Calculated properties

| Crystal | Space group | Method | Result |
|---|---|---|---|
| AgAu4Ni | P4/mmm | MACE-MPA-0 (machine-learned potential) | unit cell volume 101.0 Å³; number of formula units Z 1; volume per atom 16.83 Å³ |
| Mg4In2O6(O2) | P-1 | r²SCAN | unit cell volume (Z = 3) 454.9 Å³ |